Simulation summary

perovskite TlCoF₃ by r2SCAN+U → bulk modulus 85 GPa